Ir5La (space group P6/mmm) by r²SCAN => bulk modulus K 240 GPa
Ti3Ge (space group I-4) by r2SCAN+rVV10 => bulk modulus K 131 GPa
NiRhPdGa (space group F-43m) by GGA-PBEsol => bulk modulus K 211 GPa
C8H7CuIN3 (space group P-1) by r2SCAN+rVV10 => bulk modulus K 15 GPa
Zn3Pt7 (space group C2/m) by r²SCAN => bulk modulus K 225 GPa
In4Au6Sr (space group P-6) by r²SCAN => bulk modulus K 74 GPa
SnAu3Sr2 (space group Pmm2) by r²SCAN => bulk modulus K 55 GPa
Cu6Dy4S9 (space group P-3m1) by r²SCAN => bulk modulus K 71 GPa